Simulation summary

r2SCAN+rVV10 run on Rb2PtTe2 in Immm finished: Rb phonon band center = 71 cm^-1, Pt phonon band center = 104 cm^-1, Te phonon band center = 110 cm^-1
DFT-r2SCAN run on BaSrRhGe in R3m, -2% biaxial strain in the (0001) plane finished: ε_zz (z normal to the (0001) plane) = 0.597 %
DFT-r2SCAN run on VPt₆Au in P4/mmm finished: plasma frequency ω_p = 4.51 eV, r.m.s. Fermi speed = 3.31 ×10⁵ m/s, interconnect figure of merit ρλ = 9.07 ×10⁻¹⁶ Ω m², minimum plasma frequency = 3.01 eV, maximum plasma frequency = 5.09 eV, figure of merit ρλ along the optimal transport axis = 7.37 ×10⁻¹⁶ Ω m²
r2SCAN+rVV10 run on ordered ZnTe₀.₅Se₀.₅ in R3m finished: net spin moment = 0.0 Bohr magnetons per atom
r2SCAN+rVV10 run on Rb₂OSeCl₄ in Cmcm finished: effective mass of holes in the a direction = 1.4 mₑ, c-axis hole effective mass = 23 mₑ
r2SCAN+rVV10 with HSE06 band edges run on Ca5Sn2As6 in Pbam, Co on Sn's site finished: acceptor ionization energy (0/1−) = 0.20 eV, trap depth E_c − E_t (0/1−) = 0.60 eV, trap level E_t − E_v (1−/2−) = 0.44 eV, trap depth E_c − E_t (1−/2−) = 0.36 eV
HISS run on ordered Mg₀.₇₅Zn₀.₂₅Ge₂ in R3̄m finished: calculated energy gap = 0.0 eV
r2SCAN shifted to the HSE06 gap run on Au₃O₂(CO₃)₂ in P2₁/c finished: n(0) = 2.66, electronic dielectric constant = 7.10, birefringence Δn at long wavelengths = 0.935, optical anisotropy Δn (589 nm) = 1.338, direct absorption edge (α = 1 μm⁻¹) = 1.12 eV, calculated onset–gap separation (E_onset − E_gap) = 0.04 eV
DFT-r2SCAN run on CaNb₃Se₆ in P6₃/mcm finished: real permittivity ε′ at 633 nm = 16, imaginary permittivity ε″ at 633 nm = 5.7
DFT-r2SCAN run on Y₂SiB₃ in Fmmm finished: elastic stiffness C44 = 130 GPa, elastic stiffness C55 = 158 GPa, elastic stiffness C66 = 127 GPa
DFT-r2SCAN run on YRh5SnP2 in P4/mmm finished: plasma frequency ω_p = 1.99 eV, r.m.s. Fermi speed = 2.95 ×10⁵ m/s, interconnect figure of merit ρλ = 41.1 ×10⁻¹⁶ Ω m², minimum plasma frequency = 1.11 eV, maximum plasma frequency = 2.31 eV, figure of merit ρλ along the optimal transport axis = 31.2 ×10⁻¹⁶ Ω m²
r2SCAN+rVV10 run on SbTeSe₃ in P2₁/m, Sb-121 Mossbauer data finished: chemical isomer shift of antimony with respect to InSb = -5.04 mm/s, electric quadrupole interaction parameter eQV_zz for antimony = 2.95 mm/s, Sb-site V_zz = -6.72 ×10²¹ V/m², η of the EFG at Sb = 0.22